Calculations on CaMgCdN2 in P3m1 with r2SCAN meta-GGA yield a calculated Eg^dir of 0.74 eV.
Calculations on NaHg2O2I in Cccm with r²SCAN+rVV10 yield a net spin moment of 0.00 μB/atom.
With r²SCAN+U, we obtain for CsCoO3 in P6_3/mmc (remark: the magnetic order is undecided) a largest atomic magnetic moment of 1.07 Bohr magnetons, a saturation magnetisation μ_0M_s of 0.28 T, an absolute spin polarisation at the Fermi level of 100 % and a magnetic energy difference ΔE = E_other − EFM (lowest-energy other order) of 1 meV per magnetic atom.
With MACE-MPA-0 (machine-learned potential), we obtain for CaNiBN in P4/nmm a formation energy per atom of -0.91 eV atom⁻¹.